Ag4GeP10 (R3m) was studied in r2SCAN meta-GGA, where its distance to the convex hull equals 32 meV atom⁻¹, its cohesive energy E_c equals 3.31 eV/atom, its density of states at the Fermi level equals 0.06 per eV per atom, its bare Sommerfeld coefficient equals 2.1 mJ/(mol K²) and its mass density equals 4.57 g/cm3. Within r2SCAN+rVV10, Ba3CmSe7 (Imm2) is found to have a distance to the convex hull of 77 meV atom⁻¹, a cohesive energy E_c of 4.45 eV/atom, a density of states at the Fermi level of 0.51 per eV per atom, a bare Sommerfeld coefficient of 1.46 ×10⁻⁴ k_B/K per atom, a mass density of 5.87 g/cm3 and a net magnetic moment of 6 μB per formula unit. NiPd4Pt2 (Cmmm) was studied in r2SCAN meta-GGA, where its distance to the convex hull equals 75 meV atom⁻¹, its cohesive energy E_c equals 4.62 eV/atom, its density of states at the Fermi level equals 1.10 per eV per atom, its bare Sommerfeld coefficient equals 18.06 mJ/(mol K²), its mass density equals 14.16 g/cm3 and its SOC-corrected formation energy equals 0.006 eV/atom. Within PBEsol+DMFT at 600 K with a fixed double counting, Th3NiSi2 (Pnma) is found to have a magnetic-ion character at the poorer band edge in DMFT, set to 0 if gapless or if a wide band determines the gap of 0.00 % and an electronic heat capacity coefficient by DMFT of 11.28 mJ/(mol K²). spinel Y2CdS4 (Fd-3m) was studied in r2SCAN+rVV10, where its vibrational entropy S_vib at T = 50 K equals 24.5 J/(mol K), its vibrational entropy S_vib at T = 100 K equals 72.8 J/(mol K), its vibrational entropy S_vib at T = 200 K equals 159.6 J/(mol K), its vibrational entropy S_vib at T = 298 K equals 221.2 J/(mol K), its vibrational entropy S_vib at T = 600 K equals 338.1 J/(mol K) and its vibrational entropy S_vib at T = 1000 K equals 426.3 J/(mol K). Within r2SCAN meta-GGA, Hf4ZrZn5 (P4/mmm) is found to have a distance to the convex hull of 18 meV atom⁻¹, a cohesive energy E_c of 4.10 eV/atom, a density of states at the Fermi level of 0.21 per eV per atom, a bare Sommerfeld coefficient of 4.9 mJ/(mol K²), a mass density of 10.58 g/cm3 and a SOC-corrected formation energy of -0.255 eV/atom. La4Cu2Te3 (C2/m) was studied in r2SCAN, harmonic, at constant volume, where its r2SCAN harmonic phonon heat capacity at 298 K equals 219.6 J/(mol K). Within PET-OMAD-S (machine-learned potential), Bi2ScAlO6 (R3) is found to have an average linear thermal expansion coefficient at 300 K of 7.795 ×10⁻⁶ K⁻¹, a mean Gruneisen parameter ⟨γ⟩ (300 K) of 0.977, a molar heat capacity at constant pressure and 300 K of 201.7 J/(mol K) and a S(298.15 K) of 223.9 J/(mol K). Within r2SCAN meta-GGA, Mg2PdGa3 (P63/mmc) is found to have a distance to the convex hull of 0.0 meV atom⁻¹, a cohesive energy E_c of 3.06 eV/atom, a density of states at the Fermi level of 0.23 per eV per atom, a bare Sommerfeld coefficient of 3.18 mJ/(mol K²) and a mass density of 6.00 g/cm3. sodium indium tungstate (NaInW2O8) (P2/c) was studied in r2SCAN meta-GGA, where its constant-volume heat capacity at 50 K equals 37 J/(mol K), its constant-volume heat capacity at 100 K equals 98 J/(mol K), its constant-volume heat capacity at 200 K equals 179 J/(mol K), its constant-volume heat capacity at 298 K equals 223 J/(mol K), its constant-volume heat capacity at 600 K equals 274 J/(mol K) and its constant-volume heat capacity at 1000 K equals 289 J/(mol K). Within r2SCAN meta-GGA, IrGaGe (F-43m) is found to have a distance to the convex hull of 115 meV atom⁻¹, a cohesive energy E_c of 4.91 eV/atom, a density of states at the Fermi level of 0.55 per eV per atom, a bare Sommerfeld coefficient of 3.93 mJ/(mol K²), a mass density of 10.83 g/cm3 and a SOC-corrected formation energy of -0.292 eV/atom. D022 tantalum trialuminide (TaAl3) was studied in r2SCAN meta-GGA, where its distance to the convex hull equals 0.0 meV atom⁻¹, its cohesive energy E_c equals 5.05 eV/atom, its density of states at the Fermi level equals 0.16 per eV per atom, its bare Sommerfeld coefficient equals 1.48 mJ/(mol K²), its mass density equals 6.95 g/cm3 and its SOC-corrected formation energy equals -0.365 eV/atom. When it is measured, the cohesive energy is 4.79 eV per atom (DO22, derived from heat of formation), the density is 6.74 g/cm³ (tetragonal, theoretical density) and the formation enthalpy is -26.1 kcal/mol (298 K). h-ZrRuP (P-62m) was studied in r2SCAN meta-GGA, where its vibrational entropy S_vib at T = 50 K equals 5.7 J/(mol K), its vibrational entropy S_vib at T = 100 K equals 23.7 J/(mol K), its vibrational entropy S_vib at T = 200 K equals 58.5 J/(mol K), its vibrational entropy S_vib at T = 298 K equals 84.3 J/(mol K), its vibrational entropy S_vib at T = 600 K equals 133.8 J/(mol K) and its vibrational entropy S_vib at T = 1000 K equals 171.3 J/(mol K). WCr (Pm-3m) was studied in r2SCAN meta-GGA, where its distance to the convex hull equals 144 meV atom⁻¹, its cohesive energy E_c equals 5.58 eV/atom, its density of states at the Fermi level equals 0.47 per eV per atom, its bare Sommerfeld coefficient equals 2.20 mJ/(mol K²), its mass density equals 14.35 g/cm3 and its SOC-corrected formation energy equals 0.150 eV/atom. Within r2SCAN meta-GGA, o-diphosphorus pentoxide (P2O5) is found to have a vibrational entropy S_vib at T = 50 K of 8.4 J/(mol K), a vibrational entropy S_vib at T = 100 K of 28.0 J/(mol K), a vibrational entropy S_vib at T = 200 K of 68.6 J/(mol K), a vibrational entropy S_vib at T = 298 K of 105.0 J/(mol K), a vibrational entropy S_vib at T = 600 K of 192.5 J/(mol K) and a vibrational entropy S_vib at T = 1000 K of 270.9 J/(mol K). Experimentally, P4O10 (phase not stated) has a standard entropy of 228.9 J/(mol K) (298 K). TaW2 (P-3m1) was studied in r2SCAN meta-GGA, where its distance to the convex hull equals 34 meV atom⁻¹, its cohesive energy E_c equals 8.05 eV/atom, its density of states at the Fermi level equals 0.40 per eV per atom, its bare Sommerfeld coefficient equals 2.85 mJ/(mol K²), its mass density equals 18.45 g/cm3 and its SOC-corrected formation energy equals -0.084 eV/atom. Ni3Bi (I4/mmm) was studied in PBEsol+DMFT, where its electronic specific-heat coefficient γ equals 11.900 mJ/(mol K²). Within r2SCAN meta-GGA, Y2Rh5ZnGe2 (P4/mbm) is found to have a distance to the convex hull of 40 meV atom⁻¹, a cohesive energy E_c of 5.26 eV/atom, a density of states at the Fermi level of 0.18 per eV per atom, a bare Sommerfeld coefficient of 4.3 mJ/(mol K²) and a mass density of 9.09 g/cm3. Within r2SCAN meta-GGA, Sc3PdAu2In3 (P-62m) is found to have a constant-volume heat capacity at 50 K of 87.3 J/(mol K), a constant-volume heat capacity at 100 K of 163.8 J/(mol K), a constant-volume heat capacity at 200 K of 206.1 J/(mol K), a constant-volume heat capacity at 298 K of 216.0 J/(mol K), a constant-volume heat capacity at 600 K of 222.3 J/(mol K) and a constant-volume heat capacity at 1000 K of 224.1 J/(mol K). amorphous Si58N42 at 2.717 g/cm³ was studied in r2SCAN+rVV10 (remark: a learned potential made the glass), where its S_vib(300 K) equals 1.54 k_B per atom and its zero-point energy (ZPE) equals 94.3 meV atom⁻¹. The (110) surface plane of LiNbIrAl (F-43m) (thickness t = 4.3 Å) was studied in PBEsol+DMFT, where its electronic specific-heat coefficient γ equals 11.540 mJ/(mol K²). Within PBEsol+DMFT, BaNi2Zn3 (Cmcm) is found to have an electronic specific-heat coefficient γ of 7.692 mJ/(mol K²). Within r2SCAN meta-GGA, CaLa2Pd4Ga3 (P-4m2) is found to have a distance to the convex hull of 65 meV atom⁻¹, a cohesive energy E_c of 4.29 eV/atom, a density of states at the Fermi level of 0.64 per eV per atom, a bare Sommerfeld coefficient of 15.0 mJ/(mol K²) and a mass density of 7.52 g/cm3. RuPdAl2 (P4/mmm) was studied in PET-OMAD-S (machine-learned potential), where its average linear thermal expansion coefficient at 300 K equals 9.630 ×10⁻⁶ K⁻¹, its mean Gruneisen parameter ⟨γ⟩ (300 K) equals 1.909, its molar heat capacity at constant pressure and 300 K equals 91.00 J/(mol K) and its S(298.15 K) equals 103.52 J/(mol K).